Calculated properties

| crystal | space group | method | unit cell volume [Å³] | number of formula units Z |
|---|---|---|---|---|
| Mg₂SSe | P4/mmm, no. 123 | GGA-PBEsol | 75.22 | 1 |